Simulation summary

SrPtP in P213
functional: r2SCAN
closest Pt–P contact distance: 2.33 Å
closest Sr–P contact distance: 3.09 Å

Zn3HgTe2S2 in Cm
functional: r²SCAN+D3(BJ)
computed electronic band gap: 0.72 eV

MgPtAuZn in F-43m
functional: r2SCAN
total DOS at the Fermi energy calculated with SOC: 0.30 per eV per atom

V3Co in Pm-3n
functional: r2SCAN
modulus of elasticity in shear: 120 GPa
tensile modulus: 307 GPa
Poisson's ratio: 0.28
ρ_calc: 7.15 g/cm³
B: 229 GPa
A^U: 0.28

TmSrRbBr6 in P-31c
functional: r²SCAN+rVV10
mh (∥ ab): 18 m0
hole effective mass along [001]: 2.2 m0

LaSF in P6_3/mmc
functional: HSE06
computed minimum direct band gap: 2.927 eV
experiment: LaSF (tetragonal, PbFCl type, P4/nmm): optical gap 3.0 eV (diffuse reflectance)

Mn8TaTi3 in P3m1
functional: r2SCAN
per-atom electron population of the occupied Ti(3d) states: 2.9
DOS-weighted average of E − EF over occupied Ti 3d states: -1.57 eV
per-atom electron population of the occupied Ta(5d) states: 4.2
DOS-weighted average of E − EF over occupied Ta 5d states: -2.14 eV
per-atom electron population of the occupied Mn(3d) states: 5.7
DOS-weighted average of E − EF over occupied Mn 3d states: -2.78 eV

Ta3LaO9 in Pnma, V_Ta defect, crystallographic site 4a located at 0, 0, 0
functional: r²SCAN with HSE06 band edges
charge-state transition level (3+/2+) referenced to the VBM: 0.56 eV
charge-state transition level (3+/2+) under the CBM: 3.74 eV
charge-state transition level (0/−) referenced to the VBM: 1.52 eV
charge-state transition level (0/−) under the CBM: 2.78 eV
charge-state transition level (−/5−) referenced to the VBM: 1.82 eV
charge-state transition level (−/5−) under the CBM: 2.48 eV

PdK3HS2O6Cl2 in Cmc2_1
functional: r2SCAN
ΔEf: -1.60 eV/atom

ScHf in P-6m2
functional: anisotropic Eliashberg theory in r²SCAN
superconducting transition temperature from anisotropic Eliashberg theory with the r2SCAN functional: 3.1 K

PtLa7Cl12 in R-3
functional: r²SCAN+rVV10
La 5d partial density of states at the Fermi level per eV per La atom: 0.53
La 4f partial density of states at the Fermi level per eV per La atom: 0.079
Pt 5d partial density of states at the Fermi level per eV per Pt atom: 0.13
Cl 3p partial density of states at the Fermi level per eV per Cl atom: 0.023

In3AlO6 in R-3, Mg on Al's site, site 3b at 0 0 0.5
functional: r²SCAN with HSE06 band edges
remark: further charges may be stable
number of unpaired electrons in the 0 charge state: 1
number of unpaired electrons in the -1 charge state: 0.00

Mn4NiCuSe8 in F-43m
functional: r2SCAN
closest Ni–Se contact distance: 2.34 Å
closest Cu–Se contact distance: 2.37 Å
closest Mn–Se contact distance: 2.54 Å

amorphous Ti45Ta38Ba17 oxide
functional: r²SCAN+rVV10
remark: a learned potential made the glass; this method failed its lab check; its conductivities tend to be low
Allen–Feldman thermal conductivity κAF at 300 K: 0.702 W m-1 K-1
thermal diffusivity at 300 K: 0.312 mm²/s

C8H24Cl2CuN4O8 in P-1
functional: HSE06
computed direct band gap: 4.96 eV

CrMn2Fe6 in C2/m
functional: r2SCAN
average Bader charge of Cr: 0.41 e
average Bader charge of Mn: 0.20 e
average Bader charge of Fe: -0.13 e